DFT results

Ca2C (Fm-3m) / HSE06 hybrid DFT / total magnetic moment 0.00 μB/formula unit
NdAc (No. 123) / r2SCAN meta-GGA (remark: 4f moments left out) / magnetic moment 0.00 μB per formula unit
Sr₂MnBiO₆ (No. 12) / AM05 (remark: another spin order may be lower) / total magnetic moment per formula unit 3.19 μB
TaSbO4 (C2/c) / r2SCAN meta-GGA / magnetic moment 0.00 μB/formula unit
CaFe3O4 (I-42m) / r2SCAN meta-GGA (remark: the magnetic order is undecided) / magnetic moment 4.0 μB/formula unit
Hf₂VSe₃Te₃ (No. 8) / HSE06+D3(BJ) (remark: another spin order may be lower) / net magnetisation 1.53 μB per formula unit
BeMo₂O₄ (No. 46) / r2SCAN+U / net magnetic moment 0.00 μB per formula unit
Cd₂Mn₂SeTe₃ (No. 8) / DFT-LDA (remark: another spin order may be lower) / net magnetisation 10.0 μB per formula unit
pyrochlore Y2Ti2O7 (Fd-3m) / r2SCAN meta-GGA / magnetic moment 0.00 μB/formula unit
ι-Ce₇O₁₂ / r2SCAN meta-GGA (remark: the magnetic order is undecided) / total magnetic moment per formula unit 4.00 μB
Ni₇Hg₅B₃ (No. 51) / DFT (PBE) / net magnetisation 0.00 μB per formula unit
YMo₂Si₂C (No. 123) / r2SCAN meta-GGA / magnetic moment per formula unit 0.00 μB
LaSi (No. 63) / r2SCAN+rVV10 / net magnetic moment 0.00 μB/formula unit
MgNi₃Cu₂ (No. 160) / r2SCAN meta-GGA (remark: the magnetic order is undecided) / magnetic moment per formula unit 0.62 μB
BaMg₂Ir₂ (No. 123) / DFT (PBEsol) / net moment per formula unit 0.00 μB
Zn16NbSi15O48 (P1) / r2SCAN meta-GGA (remark: the magnetic order is undecided) / total magnetic moment per formula unit 1.00 μ_B
GaAl2Si2As3 (Pmn21) / r2SCAN meta-GGA / net moment per formula unit 0.00 μB